compound  space group  method  nearest neighbours (Co–Ga) [Å]  nearest neighbours (Ga–Ga) [Å]  nearest neighbours (La–Co) [Å]  nearest neighbours (Ga–Sn) [Å]
hexagonal Sn2Ga3CoLa3  P-62m  r2SCAN  2.75  2.75  2.82  3.08